{"formula": "Mg2Ni3Zn", "sg": "R-3m", "xc": "r2SCAN", "colour parameter L*": 82, "CIE 1976 a* coordinate": 2, "b* value": 17, "metric chroma C*ab": 17}
{"formula": "IrCu2Zn6", "sg": "P-3m1", "xc": "r2SCAN", "colour parameter L*": 84, "CIE 1976 a* coordinate": 2, "b* value": 3, "metric chroma C*ab": 3}